Ca7MgNb16O32 (space group Cm, No. 8)
functional: r2SCANh
cell volume (Z = 2): 1382 Å³

In2AsSb (space group P-4m2)
functional: DFT (r2SCAN)
cell volume: 127.1 Å³
number of formula units Z: 1